With DFT-r2SCAN, we obtain for Pb3SiO8 in P3221 a volume of the conventional unit cell of 450.7 Å³, a number of atoms in the cell of 36 and a volume per atom of 12.52 Å³.

With BEEF-vdW, we obtain for orthorhombic CuInSbS4 in Imma, No. 74 a volume of the conventional unit cell (28 atoms) of 622.1 Å³.

Calculations on cubic sodium cadmium telluride Na2Cd3Te4 in P-43m, No. 215 with DFT (LDA) (remark: doubtful) yield a volume of the conventional unit cell of 286.3 Å³, a number of atoms in the cell of 9 and a volume per atom of 31.82 Å³.

With DFT-r2SCAN, we obtain for Mg3ZrPd12 in P4/mmm a volume of the conventional unit cell of 246.7 Å³ and a number of formula units Z of 1.

With r2SCAN+rVV10, we obtain for tetragonal potassium lanthanum gold arsenide KLaAuAs in P4/mmm, No. 123 a volume of the conventional unit cell (Z = 1) of 123.6 Å³.

With DFT-PBEsol, we obtain for orthorhombic Bi2GeO5 in Cmc21, No. 36 a volume of the conventional unit cell (32 atoms) of 461.1 Å³.

With PET-MAD-S 1.6 (machine-learned potential), we obtain for tetragonal hafnium iron tin carbide Hf2Fe4SnC in P4/mmm, No. 123 a volume of the conventional unit cell (Z = 1) of 103.0 Å³.

Calculations on cubic intermetallic Mg2PdAg in Fm-3m, No. 225 with DFT-PBE yield a volume of the conventional unit cell of 277.0 Å³ and a number of formula units Z of 4.